{"compound": "Ga2AsS4", "space_group": "P4/nnc", "method": "r²SCAN", "electron effective mass in the ab plane [mₑ]": 3.1, "effective electron mass in the c direction [mₑ]": 3.5}
{"compound": "C11H18N8O3", "space_group": "Pmn21", "method": "r2SCAN+rVV10", "effective electron mass in the c direction [mₑ]": 14, "electron m* (∥ a) [mₑ]": 14}